DFT results

AgGeNa$_{3}$Nb$_{2}$O$_{12}$Te in C2, no. 5 was studied in r²SCAN, where its unit cell volume equals 535.2 Å³ and its number of formula units Z equals 2.
Within rev-vdW-DF2, Si7C6Ge in R3m is found to have a volume of the conventional unit cell (hexagonal axes) of 512.8 Å³ and a number of formula units Z of 3.
Within r2SCAN+rVV10, Y2CoSe4 in Fd-3m is found to have a unit-cell volume of 1471 Å³, a number of formula units Z of 8 and a volume per atom of 26.26 Å³.
Within MACE-MPA-0 (machine-learned potential), Ti5Sn3 in P63/mcm is found to have a unit cell volume of 307.5 Å³, a number of formula units Z of 2 and a volume per atom of 19.22 Å³.
LaMgZn$_{2}$ in Fm$\bar{3}$m, no. 225 was studied in PBE, where its conventional cell volume equals 357.9 Å³, its number of atoms in the cell equals 16 and its volume per atom equals 22.37 Å³.
Ga$_{7}$H$_{4}$K$_{8}$MnO$_{20}$ in P1, no. 1 was studied in r²SCAN, where its volume of the unit cell equals 574.8 Å³ and its number of atoms in the cell equals 40.
Within r2SCAN+rVV10, AuTeTl in P6$_{3}$/mmc, no. 194 is found to have a cell volume V of 175.1 Å³ and a number of formula units Z of 2.
Li6Zr4S11 in C2/m was studied in r²SCAN, where its unit cell volume (Z = 4) equals 1602 Å³.
Within PET-OMat-S (machine-learned potential), CSnTi$_{2}$ MAX phase in P6$_{3}$/mmc, no. 194 is found to have a conventional cell volume of 120.5 Å³, a number of formula units Z of 2 and a volume per atom of 15.06 Å³.
F$_{4}$KMgTl in I4mm, no. 107 was studied in r²SCAN, where its cell volume (14 atoms) equals 217.4 Å³.
ordered Ga$_{0.5}$Al$_{0.5}$N in P3m1, no. 156 was studied in PBEsol, where its conventional cell volume equals 43.70 Å³ and its number of atoms in the cell equals 4.
Cu$_{2}$HgPbTe$_{4}$ in I$\bar{4}$2m, no. 121 was studied in SOGGA, where its unit cell volume (Z = 2) equals 478.0 Å³.